Simulation summary

## K2GeF6 (space group Fm-3m), (110) surface, 5.8 Å film
PBEsol results
surface IP: 8.58 eV

## CaMgB14 (space group Imma, no. 74), (010) surface, terminated by CaMg over B, from the bulk band edges
HSE06 results
surface IP: 3.98 eV

## ZnIn2SnAs4 (space group I-42m, no. 121), (110) surface, terminated by As over 2 In, from the bulk band edges
r²SCAN+rVV10 results
surface IP: 4.99 eV

## CaIr2P2 (space group P3221), (10-10) surface, ending in P over Ir, from the bulk band edges
r²SCAN results
surface IP: 4.85 eV

## MgBe2N2 (space group P-3m1), (10-11) surface, 6.8 Å film
r²SCAN+D3(BJ)-ATM results
surface IP: 4.24 eV

## Ag2BrI, 2D slab, double layer, 180° relative rotation, I facing a hollow of the other layer
rev-vdW-DF2 results
remark: doubtful
IP: 6.24 eV

## CdZnTe2 (space group I-42d), (102) surface, ending in Te over Cd2Zn2Te2, from the bulk band edges
r²SCAN+rVV10 results
surface IP: 5.45 eV

## MgCd3SeTe3 (space group P3m1, no. 156), (11-20) surface, film thickness 4.5 Å
r²SCAN results
surface IP: 6.00 eV

## Na2Li2B2O5 (space group Cmcm, no. 63), (110) surface
r²SCAN results
surface IP: 4.18 eV

## ZnSn2O5 (space group Cmcm, no. 63), (001) surface, terminated by ZnO over O, from the bulk band edges
r²SCAN results
surface IP: 5.88 eV

## KBiF4 (space group Pnma, no. 62), (111) surface
r²SCAN results
surface IP: 7.29 eV

## MgHgS2 (space group R3m, no. 160), (01-18) surface, terminated by HgS (out of MgHgS2) over MgHgS2, from the bulk band edges
HSE06 results
surface IP: 6.56 eV

## Rb5GeP3 (space group Pnma), (100) surface, ending in Rb over Rb, from the bulk band edges
HSE06 results
remark: The ionisation energy lies outside the usual range, so it may be wrong
surface IP: 1.80 eV

## CsSCN (space group Pnma), (010) surface, ending in CsSCN over CsSCN, from the bulk band edges
HSE06 results
surface IP: 5.96 eV

## Mg2Cd2TeSe3 (space group C2, no. 5), (001) surface, terminated by a half-occupied layer of Te over Cd, from the bulk band edges
r²SCAN+rVV10 results
surface IP: 6.70 eV

## CdHg2Zn2Se5 (space group I-4m2, no. 119), (100) surface, film thickness 8.3 Å
HSE06 results
surface IP: 5.95 eV

## MgZn3O4 (space group Cmcm, no. 63), (010) surface, film thickness 7.8 Å
LDA results
surface IP: 5.07 eV

## CsYCd2Te4 (space group C2/m, no. 12), (001) surface
r²SCAN+rVV10 results
surface IP: 3.60 eV

## Ge3Te2Se (space group P3m1), (10-10) surface, ending in half a plane of GeTe over GeTe, from the bulk band edges
HSE06 results
surface IP: 4.81 eV

## MgSn2O3 (space group Pnma, no. 62), (101) surface, terminated by Sn over O, from the bulk band edges
HSE06 results
surface IP: 4.72 eV

## NiSnTeO6 (space group P-31c, no. 163), (0001) surface, terminated by a half-occupied layer of NiTe over 3 O, from the bulk band edges
HSE06 results
surface IP: 7.75 eV

## NaMgBO3 (space group C2/c, no. 15), (011) surface
r²SCAN results
surface IP: 4.72 eV

## KBH4 (space group P42/nmc, no. 137), (001) surface, terminated by 2 H over KB, from the bulk band edges
HSE06 results
surface IP: 7.59 eV

## BaMnBiF (space group P4/nmm, no. 129), (101) surface, terminated by Ba over MnF, from the bulk band edges
r²SCAN+rVV10 results
surface IP: 2.70 eV